NaEuGeO4 (Pnma); r2SCAN meta-GGA; net magnetization 0.70 T
cubic magnesium orthogermanate (110)/tetragonal strontium disulfide (112) interface; r2SCAN+rVV10; work of separation 1.62 J m⁻²; d_min (film–substrate) 2.45 Å; dipole potential step across the interface 0.533 eV